{"compound": "iron iridium cobalt silicide Fe₄IrCoSi₂", "space_group": "P4̄m2", "method": "LDA", "volume of the conventional unit cell [Å³]": 87.28, "number of atoms in the cell": 8, "volume per atom [Å³]": 10.91}
{"compound": "lithium platinum hydride Li₂PtH₄", "space_group": "I4/mmm", "method": "PET-MAD-S 1.6 (machine-learned potential)", "volume of the conventional unit cell (Z = 2) [Å³]": 132.2}
{"compound": "TiNb₃Li₄ intermetallic", "space_group": "Im3̄m", "method": "PBEsol", "unit cell volume [Å³]": 237.1, "number of atoms in the cell": 16, "volume per atom [Å³]": 14.82}
{"compound": "lead hafnium tin oxide Pb₂HfSnO₆", "space_group": "Pmm2", "method": "PBEsol", "cell volume (10 atoms) [Å³]": 139.2}
{"compound": "Cd₅S₃SeTe", "space_group": "Imm2", "method": "LDA", "volume of the conventional unit cell [Å³]": 527.8, "number of atoms in the cell": 20}
{"compound": "rubidium sodium plutonium bromide RbNaPuBr₆", "space_group": "P3̄1c", "method": "r²SCAN+U", "cell volume V (18 atoms) [Å³]": 712.8}
{"compound": "LiPdGa₂ intermetallic", "space_group": "Fm3̄m", "method": "PET-OMAD-S (machine-learned potential)", "cell volume (16 atoms) [Å³]": 224.9, "volume per atom [Å³]": 14.05}
{"compound": "tungsten molybdenum iridium oxide WMoIrO₉", "space_group": "P4mm", "method": "rSCAN", "cell volume V [Å³]": 160.5, "number of formula units Z": 1}
{"compound": "CsPd2P2", "space_group": "Cmcm", "method": "r²SCAN", "conventional cell volume (20 atoms) [Å³]": 500.4, "volume per atom [Å³]": 25.02}
{"compound": "CaIrNi", "space_group": "Imma", "method": "HSE06", "unit cell volume [Å³]": 197.1, "number of atoms in the cell": 12, "volume per atom [Å³]": 16.42}
{"compound": "froodite (PdBi₂)", "method": "r²SCAN+rVV10", "conventional cell volume [Å³]": 301.3, "number of atoms in the cell": 12}
{"compound": "HfTa2V3N6", "space_group": "P-6m2", "method": "PBEsol", "unit cell volume [Å³]": 115.1, "number of formula units Z": 1}
{"compound": "Sn₆TeSe₂S₃", "space_group": "C2/m", "method": "r²SCAN+rVV10", "volume of the conventional unit cell (Z = 2) [Å³]": 642.2, "volume per atom [Å³]": 26.76}
{"compound": "CoNiPt2", "space_group": "P-6m2", "method": "SevenNet-l3i5 (machine-learned potential)", "unit cell volume [Å³]": 108.5, "number of formula units Z": 2, "volume per atom [Å³]": 13.56}
{"compound": "ordered In₀.₇₅Ga₀.₂₅", "space_group": "Pm3̄m", "method": "WC", "unit cell volume (4 atoms) [Å³]": 93.82, "volume per atom [Å³]": 23.45}
{"compound": "Pt₅Au intermetallic", "space_group": "P4/mmm", "method": "EAM (force field)", "unit-cell volume [Å³]": 96.22, "number of formula units Z": 1}
{"compound": "BaRh₂Ga₃ intermetallic", "space_group": "P6/mmm", "method": "r²SCAN", "unit cell volume (Z = 1) [Å³]": 116.4}
{"compound": "Li2NiH5", "space_group": "Imm2", "method": "PBEsol", "unit cell volume [Å³]": 133.9, "number of formula units Z": 2}
{"compound": "rubidium tungsten oxide RbW₂O₆", "space_group": "R3m", "method": "HSE06", "unit cell volume (hexagonal axes, 54 atoms) [Å³]": 817.6}
{"compound": "cubic SiAs₂", "method": "SCAN", "volume of the conventional unit cell (12 atoms) [Å³]": 219.0, "volume per atom [Å³]": 18.25}
{"compound": "hafnium zirconium titanium oxide HfZr₂TiO₈", "space_group": "Cm", "method": "PBE", "conventional cell volume [Å³]": 329.5, "number of formula units Z": 2, "volume per atom [Å³]": 13.73}
{"compound": "KHCl₂", "space_group": "R3̄m", "method": "PET-MAD-S 1.6 (machine-learned potential)", "volume of the unit cell (hexagonal axes) [Å³]": 366.5, "number of formula units Z": 3, "volume per atom [Å³]": 30.54}
{"compound": "δ-GaSe", "space_group": "P6₃mc", "method": "LDA", "conventional cell volume (16 atoms) [Å³]": 380.0}
{"compound": "titanium niobium molybdenum silicide TiNbMoSi₆", "space_group": "P2", "method": "PBEsol", "unit cell volume (9 atoms) [Å³]": 124.2}